Simulation summary

ScNaO2 (space group P63/mmc) was studied in PBEsol, where its lowest ω_opt(Γ) (< 0 if imaginary) equals 69.05 1/cm, its relative permittivity εr (electronic contribution, averaged over directions) equals 3.844, its directionally averaged long-wavelength refractive index equals 1.961 and its ne − no equals -0.287.

MoCa2O5 (space group C2) (at 9 gigapascals) was studied in r2SCAN, where its lowest ω_opt(Γ) (< 0 if imaginary) equals 160.3 1/cm.

Within PBEsol, In2GaAs2P (space group Cm) is found to have a lowest ω_opt(Γ) (< 0 if imaginary) of 56.84 1/cm, an average lattice thermal conductivity at room temperature of 18.11 W/(m K) and a κl,avg (300 K, no isotope scattering) of 18.18 W/(m K).

Within PBEsol, BAl3Sb4 (space group R3m) (at 1.5 gigapascals) is found to have a lowest ω_opt(Γ) (< 0 if imaginary) of 36.74 1/cm.

Zn2Cd2MgO5 (space group R3m) (+2% (10-10) biaxial strain) was studied in r2SCAN, where its lowest ω_opt(Γ) (< 0 if imaginary) equals 33.91 1/cm.

Within PBEsol, molybdenum diphosphide (MoP2) (space group Cmc21) (+1% (100) biaxial strain) is found to have a lowest ω_opt(Γ) (< 0 if imaginary) of 212.9 1/cm.

Within r2SCAN, K3HCl2 (space group P-3m1) ([11-20] axis strained uniaxially by +1.5%) is found to have a lowest ω_opt(Γ) (< 0 if imaginary) of 67.15 1/cm, a relative permittivity εr (electronic contribution, averaged over directions) of 2.337 and a directionally averaged long-wavelength refractive index of 1.529.

Within SevenNet-l3i5 (machine-learned potential), In3Al2Sb2As3 (space group R3m) is found to have a lowest ω_opt(Γ) (< 0 if imaginary) of 28.00 1/cm.

Ir7Fe (space group Fm-3m) was studied in HISS (remark: not the ground state), where its lowest ω_opt(Γ) (< 0 if imaginary) equals 106.9 1/cm.

Within PET-MAD-S 1.6 (machine-learned potential), ZnRb4Sb2 (space group R-3m) is found to have a lowest ω_opt(Γ) (< 0 if imaginary) of 27.63 1/cm.

ilmenite zinc metastannate (-3% (0001) biaxial strain) was studied in PBEsol, where its lowest ω_opt(Γ) (< 0 if imaginary) equals 122.3 1/cm, its relative permittivity εr (electronic contribution, averaged over directions) equals 4.687, its directionally averaged long-wavelength refractive index equals 2.165 and its ne − no equals -0.038.

Within HSE06, AlLiCs2Cl6 (space group Fm-3m) (+0.75% (111) biaxial strain) is found to have a lowest ω_opt(Γ) (< 0 if imaginary) of -73.23 1/cm.

Within rVV10, Pt5Se6Te4 (space group P-3m1) is found to have a lowest ω_opt(Γ) (< 0 if imaginary) of 20.17 1/cm.

PtRh2ScB (space group P4/mmm) was studied in PET-OMat-S (machine-learned potential), where its lowest ω_opt(Γ) (< 0 if imaginary) equals 85.49 1/cm.

Within PBEsol, AgLaBa2F8 (space group I4/mmm) is found to have a lowest ω_opt(Γ) (< 0 if imaginary) of 14.53 1/cm, a relative permittivity εr (electronic contribution, averaged over directions) of 2.597, a directionally averaged long-wavelength refractive index of 1.611 and a ne − no of -0.002.

Within PBEsol, Ga2Cu3Ni3 (space group Pmmm) is found to have a lowest ω_opt(Γ) (< 0 if imaginary) of 137.9 1/cm.